Calculated properties

compound & symmetry & theory & result \\
\hline
monoclinic KCsGeS2 & C2/m & r2SCAN+rVV10 & volume of the conventional unit cell (20 atoms) 670.4 Å³ \\
orthorhombic WNb2Ta3 & Cmmm & PET-MAD-S 1.6 (machine-learned potential) & conventional cell volume 213.1 Å³; number of formula units Z 2 \\